compound  space group  theory  result
ZrCo5Zn7  Imm2  r2SCAN + spin-orbit coupling  μ₀M_spin 0.53 T
Sr4CuFe3O12  Im-3m  r2SCAN+U  shear modulus G 89.3 GPa; modulus of elasticity 223 GPa; ν 0.25; crystallographic density Dx 5.68 g/cm^3; B 148 GPa; elastic anisotropy index Aᵁ 0.12
Tl2SrPbO6  R3  r2SCAN  energy above hull (E_hull) 41 meV atom⁻¹; cohesion energy 3.90 eV atom⁻¹; crystallographic density Dx 8.77 g/cm^3; SOC-corrected formation energy -1.273 eV atom⁻¹
Na6HgBr6Cl2  Fm-3m  HSE06  theoretical bandgap 3.09 eV